Computed values

At the PBEsol level, La$_{2}$Pt$_{4}$Zn$_{3}$Ag (space group C222) shows a unit cell volume (20 atoms) of 384.9 Å³.
At the r2SCAN level, SrSc$_{5}$Ru$_{4}$ (space group P4/nmm) shows a unit cell volume of 450.8 Å³ and a number of formula units Z of 2.
According to MS-B86bl, ditungsten nitride (space group Pmmn) has a unit cell volume of 72.42 Å³ and a number of atoms in the cell of 6.
At the rVV10 level, GeSc$_{2}$S$_{4}$ (space group R3m) shows a unit cell volume (hexagonal axes) of 465.6 Å³ and a number of formula units Z of 3.